DFT results

Task: estimate the r²SCAN result for tetragonal Sc₅MgPd₄ [P4/mmm, No. 123].
Answer: calculated E_gap 0.00 eV

Task: estimate the HSE result for monoclinic C₈H₁₈N₂NiP₂S₂ [P2₁/c, No. 14].
Answer: calculated E_gap 4.04 eV

Task: estimate the HSE result for orthorhombic Na₂HgGaF₈ [Cmmm, No. 65].
Answer: calculated E_gap 1.90 eV

Task: estimate the mBEEF result for rhombohedral Ru₃PtAl₄ (112̄0) [R3̄m, No. 166] (10.5 Å film).
Answer: calculated E_gap 0.00 eV

Q: What does HSE give for cubic CoPtAs [F4̄3m, No. 216] (on the lattice of CoNiAs)?
A: The calculated E_gap is 0.00 eV.

Q: What does HSE give for rhombohedral Bi₂SeI [R3̄m, No. 166]?
A: The calculated E_gap is 0.00 eV.

Q: What does r²SCAN+rVV10 give for tetragonal Mg₄CoIn₇Sn₄As₁₆ [I4̄, No. 82]?
A: The calculated E_gap is 0.00 eV.

Q: What does HSE give for tetragonal CaZrO₃ [P4mm, No. 99]?
A: The calculated E_gap is 5.06 eV.